Calculated properties

DFT-LDA predicts that CdPd5Zn2 (P42/mmc) (remark: doubtful: it includes the strain energy of another functional's geometry) has a configurational energy (I4/mmm ordering taken as zero) of -27.37 meV/atom.